[the RPA on the rivals' mixture (on r2SCAN's orbitals)] Ge2S3 (P63/mmc): ΔE_RPA relative to the competing phase mixture = 159 meV/atom
[the RPA on the rivals' mixture (on r2SCAN's orbitals)] HgAu2O4 (I41/a): ΔE_RPA relative to the competing phase mixture = -80 meV/atom